Calculated properties

Calculations on orthorhombic lithium gallium sulfide with r²SCAN0 yield a unit cell volume (16 atoms) of 318.9 Å³ and a volume per atom of 19.93 Å³.
With hybrid DFT (HSE06), we obtain for Hf3Mn2S8 (C2/m, #12) (remark: doubtful: two programs disagree under PBEsol) a unit cell volume of 562.4 Å³ and a number of formula units Z of 2.
Calculations on WC-type molybdenum phosphide with DFT-PBEsol yield a unit cell volume (Z = 1) of 28.29 Å³ and a volume per atom of 14.14 Å³.
Calculations on Zr2YN3 (I4/mmm, #139) with WC yield a unit cell volume of 151.6 Å³ and a number of atoms in the cell of 12.
Calculations on Mn2Ir4HgGe (R-3m) with DFT-PBE yield a unit cell volume (hexagonal axes) of 359.4 Å³ and a number of formula units Z of 3.
Calculations on InSi2Sb (P2_1, #4) with r²SCAN+rVV10 yield a unit cell volume (32 atoms) of 887.7 Å³.
With optB88-vdW, we obtain for CrVMoTaC2 (P4mm, #99) a unit cell volume (Z = 1) of 69.48 Å³.
With SevenNet-l3i5 (machine-learned potential), we obtain for Ba2SrPbHf4O12 (I4/mmm) a unit cell volume of 582.5 Å³ and a number of formula units Z of 2.
Calculations on L12 titanium trialuminide (Pm-3m, #221) with DFT (r2SCAN) yield a unit cell volume of 61.92 Å³ and a number of formula units Z of 1.
With SOGGA, we obtain for BiYLaSe (Cm, #8) a unit cell volume (8 atoms) of 227.5 Å³.
Calculations on AuPdY2 (P2_1/m, #11) with DFT (r2SCAN) yield a unit cell volume (Z = 2) of 185.0 Å³ and a volume per atom of 23.12 Å³.
With DFT (LDA), we obtain for TaTi2 (I4/mmm, #139) a unit cell volume of 97.62 Å³, a number of atoms in the cell of 6 and a volume per atom of 16.27 Å³.